monoclinic NbPd₂ (space group C2/m)
functional: HSE06
volume: 15 Å³/atom

YTiGe (space group I4/mmm), (001) surface, ending in Y over Ge
functional: r²SCAN
tensile surface stress averaged over directions: 0.8 N/m

orthorhombic HfCrB₂ (space group Amm2)
functional: r²SCAN
states at the Fermi level per eV per atom of its element (Hf 5d): 0.062
states at the Fermi level per eV per atom of its element (Cr 3d): 0.20
states at the Fermi level per eV per atom of its element (B 2p): 0.012

melt-quenched amorphous Si₁₇.₅P₁₀.₅K₇O₆₄.₉
functional: r2SCAN+rVV10
remark: a learned potential made the glass; this method failed its lab check; its conductivities tend to be low
Allen-Feldman thermal conductivity (600 K): 0.737 W/(m K)

C4H6O6Zn (space group P21/c)
functional: r2SCAN+rVV10
energy above hull: 121 meV/atom
cohesive energy: 4.66 eV/atom
density: 2.42 g/cm³

triclinic Mn₃O₄F₂ (space group P1)
functional: r2SCAN+U
mean electron effective mass: 2.50 m_e

tetragonal Na₂SrSiO₄ (space group I4̄2m)
functional: G0W0+BSE
binding energy of the lowest direct exciton: 0.762 eV
energy of the lowest bright exciton: 6.860 eV
refractive index at 589 nm with excitons: 1.681

Ca5Te4S (space group Immm)
functional: r2SCAN+rVV10
bulk modulus: 45 GPa